Q: What does r2SCAN give for NbCoNiAl (F-43m) (remark: other calculations of this phase find no net moment)?
A: The M_tot per f.u. is 1.67 Bohr magnetons.

Task: estimate the r2SCANh result for Sr3Cd3Sb4 (I-43d).
Answer: M_tot per f.u. 0.00 Bohr magnetons

Q: What does r2SCAN+rVV10 give for Y2ZnSe4 spinel?
A: The M_tot per f.u. is 0.00 Bohr magnetons.

Q: What does r2SCAN give for W2ReC3 (P6_3/mmc)?
A: The M_tot per f.u. is 0.00 Bohr magnetons.

Q: What does r2SCAN+rVV10 give for RbReNCl5 (I4/mmm)?
A: The M_tot per f.u. is 0.00 Bohr magnetons.

Task: estimate the r2SCAN result for Cs2CuVTe3S (P-1).
Answer: M_tot per f.u. 0.00 Bohr magnetons

Task: estimate the r2SCAN+rVV10 result for PbEu3Te4 (Pmmm) (remark: the magnetic order is undecided).
Answer: M_tot per f.u. 21.00 Bohr magnetons

Q: What does HSE06 give for InAlN2 (Pna21)?
A: The M_tot per f.u. is 0.00 Bohr magnetons.

Q: What does r2SCAN give for lead bismuth oxyiodide (C2/m)?
A: The M_tot per f.u. is 0.00 Bohr magnetons.

Q: What does PBE give for Sr2MnPtO6 (I4/m)?
A: The M_tot per f.u. is 0.00 Bohr magnetons.

Q: What does SCAN+rVV10 give for manganese dicyanamide (P4_2/mnm) (remark: not the ground state)?
A: The M_tot per f.u. is 5.00 Bohr magnetons.

Q: What does PBE give for Sr2CrWO6 (Fm-3m)?
A: The M_tot per f.u. is 2.0 Bohr magnetons.